{"formula": "Ag2Zn2TeO6", "sg": "C2/m", "case": "negative charge carriers (e⁻)", "xc": "r²SCAN with spin–orbit coupling", "highest power factor over relaxation time (300 K) [×10¹⁰ W/(m K² s)]": 2.8, "highest power factor over relaxation time (600 K) [×10¹⁰ W/(m K² s)]": 7.8, "highest power factor over relaxation time (900 K) [×10¹⁰ W/(m K² s)]": 14}
{"formula": "La3Li2Sn2", "sg": "Immm", "case": "biaxial ε∥ = +1.2%, (001) plane", "xc": "r²SCAN", "lattice constant a [Å]": 4.697, "lattice constant b [Å]": 4.803, "lattice constant c [Å]": 18.70, "density [g/cm³]": 5.259, "mean distance to the nearest neighbour [Å]": 2.925, "shortest distance from Sn to its first shell of neighbours [Å]": 2.750}
{"formula": "wurtzite GaSb", "case": "mobile holes (h⁺)", "xc": "r²SCAN with spin–orbit coupling", "remark": "The undoped crystal's own electrons and holes change the coefficient by 10 μV/K or more up to 10¹⁹ per cm³ at 600 K and up to 10¹⁹ at 900 K, and the second set's often at heavier doping and lower temperature too. Those values, of which some even have their sign reversed, hang on the gap, and on giving electrons and holes the same relaxation time. r2SCAN usually makes a gap too narrow. HSE06 gives these bands a gap of 0.50 eV", "Seebeck coefficient at 300 K (doping 1e+18 per cm³) [μV/K]": 277, "Seebeck coefficient at 300 K (doping 1e+19 per cm³) [μV/K]": 135, "Seebeck coefficient at 300 K (doping 1e+20 per cm³) [μV/K]": 66}
{"formula": "KAg2NpBr8", "sg": "P-1", "xc": "r²SCAN+U", "field gradient Vzz (K) [×10²¹ V/m²]": 1.12, "field gradient's asymmetry (K)": 0.08, "quadrupole coupling size (K) [MHz]": 1.64, "highest NQR line (K) [MHz]": 0.821, "field gradient Vzz (Ag) [×10²¹ V/m²]": 2.70, "field gradient's asymmetry (Ag)": 0.49}
{"formula": "MgV4O10·4H2O", "sg": "P-1", "xc": "r²SCAN+U", "electron density of states mass [m_e]": 6.8, "effective density of conduction states at 300 K [per cm³]": 4.4e+20, "distance to the next conduction band of its spin [eV]": 0.08, "distance to the conduction bottom of the other spin [eV]": 0.12, "hole mass [m_e]": 4.2, "hole density of states mass [m_e]": 3.8}
{"formula": "Mg2CoH6", "sg": "P63mc", "xc": "r²SCAN, for the best-conducting or the mean polarisation", "remark": "above a zero of ε1 at 1.42 eV that is too damped to count", "energy of the lowest plasmon for the best-conducting or the mean polarisation [eV]": 2.19}
{"formula": "BaLa2ZnO5", "sg": "I4/mcm", "case": "Li at the Zn position, at the allowed chemical potentials that minimize its formation energy", "xc": "r²SCAN with HSE06 band edges", "formation energy with Fermi level at valence band top (charge +1) [eV]": 0.26, "formation energy with Fermi level at valence band top (charge 0) [eV]": 0.81, "formation energy with Fermi level at valence band top (charge -1) [eV]": 1.47}
{"formula": "BaRhIn", "sg": "P21/c", "xc": "r²SCAN", "plasma frequency [eV]": 2.28, "rms Fermi velocity [×10⁵ m/s]": 3.45, "resistivity times mean free path [×10⁻¹⁶ Ω m²]": 35.5, "lowest plasma frequency [eV]": 1.77, "highest plasma frequency [eV]": 2.69, "resistivity times mean free path along best axis [×10⁻¹⁶ Ω m²]": 25.8}